* Gd$_2$MoO$_6$ (#142), at T = 600 K: r²SCAN phonon frequency below which 50% of the heat is carried for a grain size of 100 nm 153 cm⁻¹, phonon frequency below which 90% of the heat is carried for a grain size of 100 nm 530 cm⁻¹
* HfSSe (#11), at T = 600 K: r2SCAN+rVV10 phonon frequency below which 50% of the heat is carried for a grain size of 100 nm 62 cm⁻¹, phonon frequency below which 90% of the heat is carried for a grain size of 100 nm 116 cm⁻¹
* zinc tin arsenide (#115), at T = 300 K: r2SCAN+rVV10 phonon frequency below which 50% of the heat is carried for a grain size of 100 nm 61 cm⁻¹, phonon frequency below which 90% of the heat is carried for a grain size of 100 nm 125 cm⁻¹
* FeAsSe (P21/c), at 600 K: r²SCAN phonon frequency below which 50% of the heat is carried for a grain size of 100 nm 116 cm⁻¹, phonon frequency below which 90% of the heat is carried for a grain size of 100 nm 207 cm⁻¹
* Ca$_5$N$_2$S$_2$ (#12), at T = 300 K: r²SCAN phonon frequency below which 50% of the heat is carried for a grain size of 100 nm 88 cm⁻¹, phonon frequency below which 90% of the heat is carried for a grain size of 100 nm 246 cm⁻¹
* S$_3$SiTl$_2$ (#2), at T = 300 K: r2SCAN+rVV10 phonon frequency below which 50% of the heat is carried for a grain size of 100 nm 22 cm⁻¹, phonon frequency below which 90% of the heat is carried for a grain size of 100 nm 193 cm⁻¹
* O$_6$TeY$_2$ (#14), at T = 300 K: r²SCAN phonon frequency below which 50% of the heat is carried for a grain size of 100 nm 71 cm⁻¹, phonon frequency below which 90% of the heat is carried for a grain size of 100 nm 245 cm⁻¹
* Ca$_2$MgMnSe$_4$ (#10), at T = 600 K: r²SCAN phonon frequency below which 50% of the heat is carried for a grain size of 100 nm 74 cm⁻¹, phonon frequency below which 90% of the heat is carried for a grain size of 100 nm 157 cm⁻¹
* STa$_6$ (#2), at T = 300 K: r²SCAN phonon frequency below which 50% of the heat is carried for a grain size of 100 nm 67 cm⁻¹, phonon frequency below which 90% of the heat is carried for a grain size of 100 nm 161 cm⁻¹
* Ni$_5$O$_8$ (#12), at T = 300 K: r2SCAN+U phonon frequency below which 50% of the heat is carried for a grain size of 100 nm 122 cm⁻¹, phonon frequency below which 90% of the heat is carried for a grain size of 100 nm 279 cm⁻¹
* SrZnVF6 (P312), at 300 K: r2SCAN+U phonon frequency below which 50% of the heat is carried for a grain size of 100 nm 59 cm⁻¹, phonon frequency below which 90% of the heat is carried for a grain size of 100 nm 142 cm⁻¹
* AuGeP (C2), at 600 K: r²SCAN phonon frequency below which 50% of the heat is carried for a grain size of 100 nm 60 cm⁻¹, phonon frequency below which 90% of the heat is carried for a grain size of 100 nm 94 cm⁻¹